Calculated properties

Ho(TeO₃)Cl in Pnma (T = 600 K) was studied in DFT (r2SCAN), where its median speed of heat-carrying phonons along the lowest-κ direction equals 1.2 km s⁻¹ and its median lifetime of phonons carrying heat along the worst-conducting direction equals 2.7 ps.

Within DFT (r2SCAN), K₂Al₂Sb₂O₇ in P3̄m1 (T = 300 K) is found to have a median speed of heat-carrying phonons along the lowest-κ direction of 1.8 km s⁻¹.

BaB2Se6 in Cmce (at 300 K) was studied in DFT (r2SCAN), where its median heat-carrier speed in the most thermally conductive direction equals 1.4 km s⁻¹ and its median lifetime of heat-carrying phonons along the direction of highest thermal conductivity equals 1.8 ps.

Within DFT (r2SCAN), BaRu₂O₆ in P3̄1m (T = 300 K) is found to have a median heat-carrier speed in the most thermally conductive direction of 2.1 km s⁻¹ and a median lifetime of heat-carrying phonons along the direction of highest thermal conductivity of 7.2 ps.

Ge₂SbSe₃ in P2₁/m (T = 300 K) was studied in r2SCAN+rVV10, where its median heat-carrier speed in the most thermally conductive direction equals 1.5 km s⁻¹ and its median lifetime of heat-carrying phonons along the direction of highest thermal conductivity equals 6.4 ps.

PrB3O6 in C2/c (at 300 K) was studied in DFT (r2SCAN), where its median heat-carrier speed in the most thermally conductive direction equals 3.1 km s⁻¹ and its median lifetime of heat-carrying phonons along the direction of highest thermal conductivity equals 3.2 ps.

B₃AsO₆ in C2 (T = 300 K) was studied in DFT (r2SCAN), where its median speed of heat-carrying phonons along the lowest-κ direction equals 2.2 km s⁻¹ and its median lifetime of phonons carrying heat along the worst-conducting direction equals 2.6 ps.

Within DFT (r2SCAN), Hf in P6/mmm (at 300 K) is found to have a median heat-carrier speed in the most thermally conductive direction of 1.9 km s⁻¹ and a median lifetime of heat-carrying phonons along the direction of highest thermal conductivity of 18 ps.

RhSeF in C2/m (T = 600 K) was studied in r2SCAN+rVV10, where its median speed of heat-carrying phonons along the lowest-κ direction equals 0.93 km s⁻¹ and its median lifetime of phonons carrying heat along the worst-conducting direction equals 15 ps.

Within r2SCAN+rVV10, HfSe₂ in R3̄m (T = 300 K) is found to have a median speed of heat-carrying phonons along the lowest-κ direction of 1.5 km s⁻¹ and a median lifetime of phonons carrying heat along the worst-conducting direction of 67 ps.

Within DFT (r2SCAN), Sr₃Pt₂O₆ in C2/c (T = 600 K) is found to have a median heat-carrier speed in the most thermally conductive direction of 1.8 km s⁻¹ and a median lifetime of heat-carrying phonons along the direction of highest thermal conductivity of 4.2 ps.

Ba₂SrGa₂As₄ in C2/m (T = 600 K) was studied in r2SCAN+rVV10, where its median heat-carrier speed in the most thermally conductive direction equals 1.3 km s⁻¹ and its median lifetime of heat-carrying phonons along the direction of highest thermal conductivity equals 3.6 ps.

Within r2SCAN+rVV10, GaAlS₃ in Cmc2₁ (T = 300 K) is found to have a median speed of heat-carrying phonons along the lowest-κ direction of 1.9 km s⁻¹ and a median lifetime of phonons carrying heat along the worst-conducting direction of 68 ps.

Rb₂CuTaSe₄ in Fddd (T = 300 K) was studied in r2SCAN+rVV10, where its median speed of heat-carrying phonons along the lowest-κ direction equals 0.90 km s⁻¹ and its median lifetime of phonons carrying heat along the worst-conducting direction equals 19 ps.

Within DFT (r2SCAN), MgAs₂O₆ in P6₃/mcm (T = 300 K) is found to have a median speed of heat-carrying phonons along the lowest-κ direction of 5.0 km s⁻¹ and a median lifetime of phonons carrying heat along the worst-conducting direction of 6.2 ps.

BaAl₂O₄ in Ama2 (T = 300 K) was studied in DFT (r2SCAN), where its median phonon group velocity (heat-carrying modes) equals 2.5 km s⁻¹.

Ca2Sc2Si2O in I4/mmm (at 600 K) was studied in DFT (r2SCAN), where its median speed of heat-carrying phonons along the lowest-κ direction equals 2.7 km s⁻¹ and its median lifetime of phonons carrying heat along the worst-conducting direction equals 8.5 ps.

Within DFT (r2SCAN), CdGa₄P₄S in R3m (T = 600 K) is found to have a median heat-carrier speed in the most thermally conductive direction of 2.1 km s⁻¹ and a median lifetime of heat-carrying phonons along the direction of highest thermal conductivity of 20 ps.

Within r2SCAN+rVV10, Al₂Se₃ in Imm2 (T = 600 K) is found to have a median speed of heat-carrying phonons along the lowest-κ direction of 1.5 km s⁻¹ and a median lifetime of phonons carrying heat along the worst-conducting direction of 12 ps.

Within DFT (r2SCAN), SrGeIrO₆ in P3̄1c (T = 600 K) is found to have a median heat-carrier speed in the most thermally conductive direction of 2.2 km s⁻¹ and a median lifetime of heat-carrying phonons along the direction of highest thermal conductivity of 5.1 ps.

CsTbZnSe₃ in Cmcm (T = 300 K) was studied in r2SCAN+rVV10, where its median speed of heat-carrying phonons along the lowest-κ direction equals 0.99 km s⁻¹ and its median lifetime of phonons carrying heat along the worst-conducting direction equals 15 ps.

NaInSe₂ in R3̄m (T = 300 K) was studied in DFT (r2SCAN), where its median speed of heat-carrying phonons along the lowest-κ direction equals 1.1 km s⁻¹ and its median lifetime of phonons carrying heat along the worst-conducting direction equals 4.7 ps.

Ba₃CoScO₆ in R3̄c (T = 600 K) was studied in r2SCAN+U, where its median speed of heat-carrying phonons along the lowest-κ direction equals 2.2 km s⁻¹ and its median lifetime of phonons carrying heat along the worst-conducting direction equals 8.2 ps.

Within r2SCAN+rVV10, TlAcI in R3̄m (T = 600 K) is found to have a median heat-carrier speed in the most thermally conductive direction of 0.99 km s⁻¹ and a median lifetime of heat-carrying phonons along the direction of highest thermal conductivity of 13 ps.

Within r2SCAN+rVV10, TeSe₂ in C2 (T = 600 K) is found to have a median speed of heat-carrying phonons along the lowest-κ direction of 0.94 km s⁻¹ and a median lifetime of phonons carrying heat along the worst-conducting direction of 4.6 ps.

Within r2SCAN+rVV10, CsCoScSe3 in Cmcm (at 300 K) is found to have a median speed of heat-carrying phonons along the lowest-κ direction of 1.4 km s⁻¹ and a median lifetime of phonons carrying heat along the worst-conducting direction of 13 ps.

Within DFT (r2SCAN), BaSrMgWO₆ in F4̄3m (T = 300 K) is found to have a median phonon group velocity (heat-carrying modes) of 2.6 km s⁻¹.

TbAsSe in Pnma (T = 600 K) was studied in DFT (r2SCAN), where its median heat-carrier speed in the most thermally conductive direction equals 1.6 km s⁻¹ and its median lifetime of heat-carrying phonons along the direction of highest thermal conductivity equals 4.4 ps.

KBe2(BO3)F2 in R32 (at 300 K) was studied in DFT (r2SCAN), where its median speed of heat-carrying phonons along the lowest-κ direction equals 1.7 km s⁻¹ and its median lifetime of phonons carrying heat along the worst-conducting direction equals 2.0 ps.

Sr₂Ag(BO₃)₂ in C2/m (T = 300 K) was studied in DFT (r2SCAN), where its median heat-carrier speed in the most thermally conductive direction equals 2.1 km s⁻¹ and its median lifetime of heat-carrying phonons along the direction of highest thermal conductivity equals 5.5 ps.

CsHoZnSe₃ in Cmcm (T = 300 K) was studied in r2SCAN+rVV10, where its median speed of heat-carrying phonons along the lowest-κ direction equals 1.1 km s⁻¹ and its median lifetime of phonons carrying heat along the worst-conducting direction equals 16 ps.

Within DFT (r2SCAN), AuInS₂ in R3̄m (T = 600 K) is found to have a median heat-carrier speed in the most thermally conductive direction of 2.2 km s⁻¹ and a median lifetime of heat-carrying phonons along the direction of highest thermal conductivity of 18 ps.